Formula  Symmetry  Functional  r2SCAN SHC [ħ/e S/cm]  Collinear spin Hall conductivity from r2SCAN with spins parallel to the spin current [ħ/e S/cm]
CdSbAs  R3m  r2SCAN, intrinsic part, bands filled at 300 K  313  292